At the r2SCAN+U+rVV10 level, TlIn₂VCl₆ (P2₁/c) shows a Tl 6s electron count per atom (filled states) of 1.9, a Tl 6s-band center vs. VBM (occupied states) of -4.22 eV, a Tl 6p electron count per atom (filled states) of 0.8, an In 5s electron count per atom (filled states) of 1.8, an In 5s-band center vs. VBM (occupied states) of -2.23 eV and an In 5p electron count per atom (filled states) of 0.9. At the HSE06 hybrid DFT level, C₁₀H₁₈O₄Sn₂ (P-1) shows a calculated minimum vertical gap between the valence and conduction bands of 4.46 eV, a calculated band gap including spin-orbit coupling of 4.46 eV and a calculated minimum direct band gap with spin-orbit coupling of 4.46 eV. At the r2SCAN meta-GGA level, DyPdPb (P-62m) shows a mean on-site interatomic force constant (IFC) for Dy of 84 N/m, a mean on-site interatomic force constant (IFC) for Pd of 74 N/m and a mean on-site interatomic force constant (IFC) for Pb of 112 N/m. According to r2SCAN meta-GGA, MgInGa (F-43m) has a volume-normalized absorption cross section of a small nanosphere in water (400–700 nm) of 6.7 μm²/μm³ and a volume-normalized absorption cross section of a small nanosphere in water (700–1350 nm) of 3.7 μm²/μm³. According to r2SCAN+rVV10, kotoite (Mg₃(BO₃)₂) has a cohesive energy (E_c) of 6.12 eV/atom. At the r2SCAN+rVV10 with HSE06 band edges level, a magnesium substitutional on indium in SrIn₂S₄ (Fddd) (site 32h at 0.09 0 0.95, in the growth that favours it most) (remark: further charges may be stable) shows a formation energy for E_F in the middle of the band gap of 0.50 eV. At the r2SCAN meta-GGA level, Ta₄C₃N (Pm-3m) shows an absolute Raman scattering efficiency of the strongest line of 0 ×10⁻⁹ per cm per sr and a total Raman scattering efficiency S of 0 ×10⁻⁹ per cm per sr. At the vdW-DF2 level, HfNi₅As (P4/mmm) shows a formation energy from the elements of -0.3 eV/atom. At the r2SCAN+U+rVV10 level, Cr3SeI6Br (P3m1) shows a Curie temperature (Tc) of 81 K, a magnetic transition temperature from mean-field theory (MFT) of 342 K, a paramagnetic Curie temperature θ_p of 342 K and an energy width of the spin-wave spectrum of 88 meV. At the HSE06 hybrid DFT level, HgWCl4 (P-1) shows a calculated minimum vertical gap between the valence and conduction bands of 2.30 eV. At the r2SCAN meta-GGA level, CdP2 (I4122) shows a single-axis rms displacement u_rms (Cd, 298 K) of 0.119 Å and a single-axis rms displacement u_rms (P, 298 K) of 0.091 Å. At the r2SCAN+rVV10 level, C₆H₂O₂F₄ (P2₁/c) shows a modulus of rigidity (G) of 6.5 GPa, a Young's modulus of 17.4 GPa, a Poisson ratio of 0.35, a theoretical density of 2.13 g/cm^3, a bulk modulus B of 15.3 GPa and a Ranganathan–Ostoja-Starzewski anisotropy index of 6.5.